DFT results

PBEsol0 gives TlGaPAs (R3m) a computed band gap E_g of 0.83 eV.
GGA-PBEsol predicts that NaInO2 (R-3m) has a VRH shear modulus G of 58.72 GPa, a modulus of elasticity (Hill average) of 147.2 GPa, a C11 of 222.9 GPa, a C12 of 76.12 GPa and a C13 of 45.08 GPa.
r²SCAN gives barium nickel silicide (BaNi2Si2) (I4/mmm) a computed band gap E_g of 0.00 eV.
When unstrained GaP (zinc blende, F-43m) is measured, the electron mobility is 190 cm²/(V s) (300 K). When unstrained GaP (zincblende, F-43m) is measured, the hole mobility is 150 cm²/(V s) (300 K). PBEsol on HSE06 bands + SOC gives zinc-blende GaP (F-43m) ((001) plane strained biaxially by +0.75%) a directionally averaged electron mobility at 300 K of 436.2 cm² V⁻¹ s⁻¹, an average electron mobility in the strained plane at 300 K of 586.1 cm² V⁻¹ s⁻¹, an electron mobility μ_⊥ (perpendicular to the strained plane, T = 300 K) of 136.6 cm² V⁻¹ s⁻¹, a Tr(μ_h)/3 at T = 300 K of 323.8 cm² V⁻¹ s⁻¹, an average hole mobility in the strained plane at 300 K of 298.8 cm² V⁻¹ s⁻¹ and an out-of-plane hole mobility at 300 K (normal to the strain plane) of 373.9 cm² V⁻¹ s⁻¹.
HSE predicts that OsSi2P4 (Cmc21) has a computed band gap E_g of 1.71 eV.
anisotropic Eliashberg theory in PBEsol predicts that B2 YbAu has a superconducting transition temperature from anisotropic Eliashberg theory of 0.0 K.
GGA-PBEsol gives intermetallic Ti2RuAl5 (P4/mmm) (lattice fixed to that of W2RuAl5) an average DOS within approximately ±0.2 eV of the Fermi level of 0.820 states/eV per atom.
r²SCAN predicts that manganese titanium niobium oxide (Mn2TiNbO6) (R3) has an average volume per atom of 11.1 Å³ per atom.
rev-vdW-DF2 predicts that a 2D slab of magnesium lead oxide (MgPbO2) (P4mm) (1 ML) has a cleavage energy E_cl of 0.20 J/m^2.
DD-RSH-CAM with spin-orbit coupling predicts that strontium calcium zinc nitride (SrCaZn4N4) (P-3m1) has a computed E_g^dir − E_g (DD-RSH-CAM) of 0.00 eV.
r2SCAN+rVV10 predicts that BaGa2SiTe6 (P1) has a D_calc of 5.35 g/cm3, an energy relative to competing phases of 15 meV atom⁻¹ and a cohesive energy of the solid of 3.47 eV/atom.
vdW-DF-cx predicts that lead tantalum sulfide (Pb2TaS2) (R-3m) has a D_calc of 9.53 g/cm3 and a D(E_F) of 0.605 per eV per atom.
r²SCAN predicts that fluorite-type AuGa2 (uniaxial strain ∥ [001]: -1.2%) has an average DOS within approximately ±0.2 eV of the Fermi level of 0.288 states/eV per atom, a mean Fermi speed of 11.66 10⁵ m/s, an intraband plasma frequency ω_p (isotropic average) of 7.715 eV, an intraband plasma frequency ω_p (E ∥ ab) of 7.781 eV, a c-axis Drude plasma frequency of 7.583 eV and an orientationally averaged ρλ figure of merit of 10.69 10⁻¹⁶ Ω m².
r2SCAN+rVV10 gives scandium niobium carbide (Sc2NbC2) (P3m1) a formation enthalpy of -0.70 eV/atom.
r²SCAN gives magnesium iron vanadium oxide (MgFeVO5) (C2/c) a D_calc of 3.64 g/cm3, an energy relative to competing phases of 58 meV atom⁻¹ and a cohesive energy of the solid of 5.54 eV/atom.
As measured, unstrained In2O3 (cubic, Ia-3) has an electron mass of 0.3 m_e. GGA-PBEsol predicts that In2O3 (R-3) (+3.6% shear strain between [0001] and [11-20]) has an electron band mass of 0.18 m_0.